DFT results

formula  symmetry  system  theory  remark  energy of formation [eV per atom]  lab value
monoclinic NaW₂O₄I₄Cl  Cc  -  r2SCAN+rVV10  -  -1.4  -
orthorhombic MgRu₂Te₅  Pmn2₁  -  r2SCAN+rVV10  -  -0.5  -
trigonal ScHf₃O₂S₂  P3m1  -  SevenNet-0 (machine-learned potential)  doubtful: it relaxed to a cell whose proportions differ from the given one's by over 8%  -1.9  -
monoclinic V₄Fe₃CoPt₂Ni₆  C2  -  MACE-MPA-0 (machine-learned potential)  -  -0.2  -
orthorhombic Ag₂SiTe₂Se  Cmc2₁  -  HSE06+D3  -  -0.1  -
tetragonal Li₃SbSe₄  I4̄2m  -  HSE  -  -0.9  -
trigonal K₂SnCl₆  P3̄m1  -  r²SCAN  -  -1.7  K2SnCl6 (Fm-3m): formation enthalpy = -1518 kJ/mol (single crystal, 298 K)
cubic K₂AgGaF₆  Fm3̄m  -  r²SCAN  -  -2.7  -
YGa3Br6  P21/c  -  r2SCAN+rVV10  -  -1.1  -
tetragonal CdZn₄SSe₄  I4̄m2  -  WC  doubtful: it includes the strain energy of another functional's geometry  -0.7  -
C14H10IN  Cc  -  r2SCAN+rVV10  -  0.1  -
tetragonal Hf₂TiN₃  I4/mmm  -  r²SCAN  -  -1.9  -
B1 ZnO  -  -  r²SCAN  -  -1.5  ZnO (zincite, P63mc): formation enthalpy = -348.3 kJ/mol (298 K)
MgₓZn₁₋ₓTe (x = 0.378)  F4̄3m  substitutionally disordered alloy  r2SCAN+rVV10  -  -0.7  -
orthorhombic Ni₂CuIn₃  Cmmm  -  GGA-PBEsol  -  -0.2  -
K2TeF2Cl4  I4/mmm  -  WC  doubtful: it includes the strain energy of another functional's geometry  -1.7  -
orthorhombic MnNiIrPt  Pmmm  -  GGA-PBEsol  -  -0.2  -
hexagonal Ta₂CP  P6₃/mmc  -  r²SCAN  -  -0.8  -
monoclinic ScNbO₄  C2/m  -  LDA  doubtful: it includes the strain energy of another functional's geometry  -3.5  -
orthorhombic Cr₃AlB₄  Pmmm  -  r²SCAN  -  -0.4  -
triclinic Cd₂As₂O₇  P1̄  -  GGA-PBEsol  -  -1.3  -
tetragonal AuAlZn  P4/mmm  2 + 2 superlattice  optPBE-vdW  -  -0.3  -
monoclinic CaSeO₃  P2₁/c  -  r²SCAN  -  -2.0  -
trigonal LiBeNbO₃  P3m1  -  r²SCAN  -  -2.7  -